Computed values

Bi2PdZrO6 [C2, No. 5] by HSE06 hybrid DFT => theoretical band gap 2.6 eV
HfIrAs [F-43m, No. 216], constrained to the TiIrAs lattice by PBE0 => theoretical band gap 1.7 eV
PdAl2 [Pnma, No. 62] by r2SCAN meta-GGA => theoretical band gap 0.0 eV
Zn3TeN4 [I-42m, No. 121] by HSE06 hybrid DFT => theoretical band gap 1.7 eV
Ba2IrGa [R3m, No. 160] by HSE06 hybrid DFT => theoretical band gap 0.0 eV
SrMoO3 [P21/m, No. 11] by HSE06 hybrid DFT => theoretical band gap 0.9 eV
La3Ru2Ge3 [C2/m, No. 12], biaxially strained by -2% in the (010) plane by DFT (PBEsol) => theoretical band gap 0.0 eV
NaPrSe2 [R-3m, No. 166] by r²SCAN+rVV10 (remark: 4f levels left out) => theoretical band gap 2.0 eV
TiIrRuGe [I-4m2, No. 119] by TASK => theoretical band gap 0.0 eV
Sn2PtS3Se3 [Cm, No. 8] by DD-r²SCANH => theoretical band gap 1.7 eV
ordered Ca3Sb1.5P0.5 [P21/c, No. 14] by HSE06 hybrid DFT => theoretical band gap 1.5 eV
In2O3 [Pbcn] by GW (G₀W₀@r²SCAN) => theoretical band gap 2.7 eV [observed: In2O3 (Ia-3): optical gap = 3.75 eV (direct, undoped)]